Computed values

Crystal	Functional	Remark	Result
PbFCl-type NdSF (001) with a bcc Ta (110) overlayer	r2SCAN+rVV10 with HSE06 band edges	this method failed a lab check: a barrier's change between two metals on one substrate; 4f levels left out	n-SBH -0.28 eV; p-SBH 2.34 eV
cubic Y$_3$Al$_5$O$_{12}$ (110) with a tetragonal TaP (101) overlayer	r2SCAN+rVV10 with HSE06 band edges	this method failed a lab check: a barrier's change between two metals on one substrate	n-SBH 2.16 eV; p-SBH 4.08 eV
rhombohedral TiNb$_3$O$_6$ (10-11) with a hexagonal Ti (0001) overlayer	r2SCAN+rVV10 with HSE06 band edges	this method failed a lab check: a barrier's change between two metals on one substrate	n-SBH 0.44 eV; p-SBH 0.91 eV
palmierite-type Ba$_3$P$_2$O$_8$ (0001) with a rhombohedral Bi (01-12) overlayer	r2SCAN+rVV10 with HSE06 band edges	this method failed a lab check: a barrier's change between two metals on one substrate	n-SBH 5.13 eV; p-SBH 1.93 eV
X1 oxyorthosilicate-structured La$_2$SiO$_5$ (−101) with an Ir (111) overlayer	r2SCAN+rVV10 with HSE06 band edges	-	n-SBH 3.51 eV
orthorhombic InSbS$_3$ (001) with a cubic HfRu (111) overlayer	r2SCAN+rVV10 with HSE06 band edges	this method failed a lab check: a barrier's change between two metals on one substrate	n-SBH 0.144 eV; p-SBH 2.01 eV
orthorhombic Sn$_2$S$_3$ (001) with a cubic LiZn (111) overlayer	r2SCAN+rVV10 with HSE06 band edges	this method failed a lab check: a barrier's change between two metals on one substrate	n-SBH 0.44 eV; p-SBH 0.78 eV
rhombohedral perovskite-structured LaAlO$_3$ (10−14) with a Sb (0001) overlayer	r2SCAN+rVV10 with HSE06 band edges	-	n-SBH 2.00 eV
monoclinic Ta$_2$O$_5$ (100) with a trigonal Ag$_2$F (10-10) overlayer	r2SCAN+rVV10 with HSE06 band edges	this method failed a lab check: a barrier's change between two metals on one substrate	n-SBH 1.38 eV; p-SBH 3.31 eV
Y5Si3 on Si(001), with segregated O	r2SCAN with HSE06 band edges	this method failed its lab check	n-SBH 0.16 eV; p-SBH 0.96 eV
rock-salt MgO (100) with a cubic LaPd$_3$ (100) overlayer	r2SCAN+rVV10 with HSE06 band edges	this method failed a lab check: a barrier's change between two metals on one substrate	n-SBH 3.71 eV; p-SBH 2.99 eV
spinel-structured MgGa$_2$O$_4$ (001) with a Re (0001) overlayer	r2SCAN+rVV10 with HSE06 band edges	-	n-SBH 1.51 eV
GaN–a-Y$_{0.8}$Zn$_{0.2}$O$_{1.4}$ interface	r2SCAN with hybrid band edges	a learned potential made the glass; this method failed a lab check: barrier for electrons	conduction band offset of Y$_{0.8}$Zn$_{0.2}$O$_{1.4}$ with respect to GaN 1.233 eV
HfO$_2$ (−111) (baddeleyite type) with a Rh (111) overlayer	r2SCAN+rVV10 with HSE06 band edges	-	n-SBH 2.35 eV
ML GaS supported on Ti (0001)	r2SCAN+rVV10 with HSE06 band edges	the sheet didn't stay whole; this method failed a lab check: a barrier's change between two contacts, against spectra	n-SBH 1.733 eV; p-SBH 1.541 eV
film of ZrB$_{12}$ on ZnO (0001)	r2SCAN with HSE06 band edges	this method failed its lab check	n-SBH -0.95 eV; p-SBH 3.45 eV
P-6m2 NbN(10-10) on P-4m2 Ga2AsP(100) [zincblende (110)]	r2SCAN+rVV10 with HSE06 band edges	this method failed a lab check: a barrier's change between two metals on one substrate	n-SBH 0.279 eV; p-SBH 1.48 eV
cubic CdSe (100) with a rock-salt ErAs (100) overlayer, lattice match 2	r2SCAN+rVV10 with HSE06 band edges	this method failed a lab check: a barrier's change between two metals on one substrate; 4f levels left out	n-SBH 0.00470 eV; p-SBH 1.39 eV
film of Y$_5$Ge$_3$ on c-BN (110)	r2SCAN with HSE06 band edges	this method failed its lab check	n-SBH 2.52 eV; p-SBH 3.26 eV
orthorhombic perovskite-structured LaScO$_3$ (100) with a Be (0001) overlayer	r2SCAN+rVV10 with HSE06 band edges	-	n-SBH 1.61 eV
L-Mg$_2$NF (100) with a cubic YZn (111) overlayer	r2SCAN+rVV10 with HSE06 band edges	this method failed a lab check: a barrier's change between two metals on one substrate	n-SBH 0.78 eV; p-SBH 2.90 eV
tetragonal Cu$_2$CdSnS$_4$ (001) with a hexagonal WN (10-12) overlayer	r2SCAN+rVV10 with HSE06 band edges	this method failed a lab check: a barrier's change between two metals on one substrate	n-SBH 0.40 eV; p-SBH 0.67 eV
IrGe on InGaP2(001)	r2SCAN with HSE06 band edges	this method failed a lab check: a barrier's change between two contacts on one III–V crystal; this method failed a lab check: a barrier's change between two nitrides or other such compounds on Si or Ge	n-SBH 0.919 eV; p-SBH 0.815 eV
film of Ni$_3$Sn$_4$ on H-terminated diamond (001)	r2SCAN with HSE06 band edges	this method failed its lab check	n-SBH 4.94 eV; p-SBH 0.35 eV